DFT results

According to r2SCAN+rVV10, tetragonal cobalt iodide in I4̄2d, tetragonal has a cell volume V of 420.1 Å³ and a number of atoms in the cell of 12.
According to PET-MAD-S 1.6 (machine-learned potential), MnP-type palladium monogermanide has a cell volume V of 129.7 Å³, a number of atoms in the cell of 8 and a volume per atom of 16.21 Å³.
At the DFT-PBEsol level, rhombohedral GaLu₂InO₆ in R3, rhombohedral shows a cell volume V (hexagonal axes) of 363.2 Å³ and a number of atoms in the cell of 30.
At the PBE+D3(BJ) level, trigonal VSnTe₄ in P3̄m1, trigonal shows a cell volume V (6 atoms) of 164.7 Å³ and a volume per atom of 27.45 Å³.
According to PET-MAD-S 1.6 (machine-learned potential), orthorhombic TiV in Pmmn, orthorhombic has a cell volume V of 60.44 Å³ and a number of formula units Z of 2.
According to DFT (LDA), orthorhombic B₄PAs₂Sb in Pmm2, orthorhombic has a cell volume V (Z = 1) of 110.1 Å³ and a volume per atom of 13.77 Å³.
According to PBE+D3(BJ), orthorhombic antimony selenoiodide in Pnma, orthorhombic has a cell volume V of 368.4 Å³ and a number of atoms in the cell of 12.
At the DFT-PBEsol level, Nb₄C₃Si MAX phase shows a cell volume V of 196.7 Å³, a number of atoms in the cell of 16 and a volume per atom of 12.30 Å³.
At the DFT (r2SCAN) level, orthorhombic Sr₂Pt₂Cd in Immm, orthorhombic shows a cell volume V of 249.0 Å³ and a number of atoms in the cell of 10.
At the EAM (force field) level, TaMoCo5Pt in C2 shows a cell volume V (48 atoms) of 610.4 Å³.
At the DFT (r2SCAN) level, kesterite Ag2ZnGeS4 in I-4 shows a cell volume V (16 atoms) of 343.5 Å³ and a volume per atom of 21.47 Å³.
According to r2SCAN+rVV10, BaMgSbF in P4/nmm has a cell volume V of 205.0 Å³, a number of atoms in the cell of 8 and a volume per atom of 25.62 Å³.